compound & space group & theory & remark & result \\
\hline
rhombohedral LiAgH3 (lithium silver hydride) & R3c & DFT-PBE & - & cell volume V (hexagonal axes, 30 atoms) 287.2 Å³; volume per atom 9.575 Å³ \\
ScAl3N4 & P3m1 & DFT-HSE06 & - & cell volume V 90.68 Å³; number of atoms in the cell 8 \\
tetragonal NiSn3As4 (nickel tin arsenide) & I-42m & r²SCAN+rVV10 & - & cell volume V 411.0 Å³; number of atoms in the cell 16 \\
monoclinic Sc8Se7S5 & C2 & DFT-r2SCAN & - & cell volume V 919.5 Å³; number of atoms in the cell 40 \\
trigonal CoTeS & P3m1 & rVV10 & - & cell volume V (Z = 1) 58.88 Å³ \\
monoclinic CoPdSi2 (cobalt palladium silicide) & P21 & DFT-PBEsol & - & cell volume V 97.43 Å³; number of formula units Z 2; volume per atom 12.18 Å³ \\
K2(BF4)(HF2) & R3m & r²SCAN+rVV10 & - & cell volume V (hexagonal axes, Z = 3) 408.6 Å³; volume per atom 13.62 Å³ \\
PtCu2Al & P4/mmm & vdW-DF & - & cell volume V 56.44 Å³; number of atoms in the cell 4 \\
orthorhombic HfIrGe (hafnium iridium germanide) & Pnma & DFT-PBE & - & cell volume V (12 atoms) 201.0 Å³ \\
cubic intermetallic AuCuPtSn & F-43m & MACE-MPA-0 (machine-learned potential) & - & cell volume V 273.9 Å³; number of formula units Z 4 \\
chalcopyrite zinc germanium nitride & - & DFT-r2SCAN & - & cell volume V (16 atoms) 181.8 Å³; volume per atom 11.36 Å³ \\
monoclinic AlTaO4 (aluminum tantalate) & C2/m & r²SCAN+rVV10 & - & cell volume V (24 atoms) 280.3 Å³ \\
corundum-type In2O3 & R-3c & CHGNet 0.3.0 (machine-learned potential) & - & cell volume V (hexagonal axes, 30 atoms) 397.7 Å³; volume per atom 13.26 Å³ \\
body-centered tetragonal indium & - & PET-OMAD-S (machine-learned potential) & doubtful: it relaxed to a cell whose proportions differ from the given one's by over 8% & cell volume V (2 atoms) 51.19 Å³ \\
orthorhombic Al4PAsSb2 & Amm2 & DFT-HSE06 & - & cell volume V 404.4 Å³; number of atoms in the cell 16 \\
triclinic BiP6F3 & P-1 & r²SCAN+rVV10 & - & cell volume V 1411 Å³; number of atoms in the cell 80 \\
tetragonal MgCdS2 (magnesium cadmium sulfide) & I-42d & DFT-PBEsol & - & cell volume V 377.6 Å³; number of formula units Z 4; volume per atom 23.60 Å³ \\
orthorhombic CuPd2PtO6 (copper palladium platinum oxide) & Cmmm & DFT-r2SCAN & - & cell volume V 220.4 Å³; number of formula units Z 2 \\
tetragonal SrSnZr2O6 (strontium tin zirconium oxide) & P4/mmm & SevenNet-0 (machine-learned potential) & - & cell volume V 147.4 Å³; number of formula units Z 1 \\
BeZnSn2As4 & I-42m & DFT-PBEsol & - & cell volume V (Z = 2) 375.7 Å³ \\
4H-ZnSe & P63mc & DFT-r2SCAN & - & cell volume V 181.9 Å³; number of formula units Z 4; volume per atom 22.74 Å³ \\
triclinic ZrWO4 (zirconium tungsten oxide) & P-1 & r²SCAN+rVV10 & - & cell volume V 138.6 Å³; number of formula units Z 2 \\
monoclinic In4(P2S6)3 & P21/c & AM05 & it relaxed far from the starting structure & cell volume V (Z = 2) 2112 Å³ \\
monoclinic BaB6O4N4 & C2/c & DFT-HSE06 & - & cell volume V (60 atoms) 712.8 Å³ \\